Computed values

Hf1 O6 Pd1 Sr2 in P2_1/c by r²SCAN -> hole effective mass along the b axis 3.5 m_e, m_h at 18° to [001] 3.9 m_e, m_h* (18° from a*) 4.1 m_e